Simulation summary

Within r2SCAN meta-GGA, IrF4 [Fdd2] (at 600 K) is found to have a 50% quantile of the κ<sub>L</sub>-weighted phonon frequency distribution of 38 cm⁻¹ and a 90% quantile of the κ<sub>L</sub>-weighted phonon frequency distribution of 90 cm⁻¹.